Calculations on CsRbO2 (Imm2) with SevenNet-0 (machine-learned potential) yield a unit-cell volume of 207.1 Å³ and a number of atoms in the cell of 8.

With r2SCAN+U, we obtain for Li3NiF6 (C2/m) a volume of the conventional unit cell of 200.2 Å³, a number of formula units Z of 2 and a volume per atom of 10.01 Å³.

With r²SCAN, we obtain for Ag2CdSnTe4 (I-42m) a conventional cell volume (16 atoms) of 542.7 Å³.

Calculations on TaNbC2 (P-6m2) with GGA-PBEsol yield a unit cell volume of 45.33 Å³, a number of formula units Z of 1 and a volume per atom of 11.33 Å³.

With GGA-PBE, we obtain for L21 Ni2MnIn a cell volume (16 atoms) of 222.6 Å³.

Calculations on HfTi3H8 (I4/mmm) with PET-OMAD-S (machine-learned potential) (remark: doubtful: it relaxed to a cell whose proportions differ from the given one's by over 8%) yield a cell volume V (24 atoms) of 177.3 Å³.

Calculations on Y2Pt3Zn (R-3m) with r²SCAN yield a volume of the unit cell (hexagonal axes) of 331.0 Å³ and a number of formula units Z of 3.

With GGA-PBEsol, we obtain for GaAl5Sb6 (Cm) a unit cell volume (Z = 2) of 701.3 Å³.

Calculations on BeCd3Te4 (P-43m) with Hartree-Fock+SOC yield a cell volume (8 atoms) of 275.3 Å³.

With PET-OMat-S (machine-learned potential), we obtain for L10 AgAu a cell volume (2 atoms) of 35.61 Å³.

With GGA-PBEsol, we obtain for Hf5MoCo4 (P4/mmm) a unit cell volume of 156.3 Å³ and a number of formula units Z of 1.

With WC, we obtain for Na2GaI3 (Immm) a cell volume V (Z = 2) of 398.7 Å³ and a volume per atom of 33.23 Å³.

With GAM, we obtain for Ga2Al4AsSb5 (P3m1) a unit cell volume of 358.5 Å³ and a number of formula units Z of 1.

Calculations on PrNb6Sn6 (P6/mmm) with r²SCAN yield a volume of the conventional unit cell of 281.3 Å³ and a number of formula units Z of 1.

With r2SCAN+rVV10, we obtain for VPt4Se10 (C2/m) a volume of the conventional unit cell of 631.7 Å³ and a number of atoms in the cell of 30.

Calculations on thenardite-type silver sulfate with r2SCAN+D4 yield a unit cell volume of 754.3 Å³, a number of atoms in the cell of 56 and a volume per atom of 13.47 Å³.